DFT-HSE06 gives Zn₅Au (P6̄2m) (remark: doubtful: it includes the strain energy of another functional's geometry) an energy of formation of -0.13 eV per atom.
DFT-PBEsol gives WTa₂HfC₄ (Cm) an energy of formation of -0.59 eV per atom.